First-principles data

* ordered SrTe0.8S0.2 (I4/mmm): HSE06 hybrid DFT calculated least direct gap 2.48 eV, calculated band gap with spin-orbit coupling 2.14 eV, calculated least direct gap with spin-orbit coupling 2.18 eV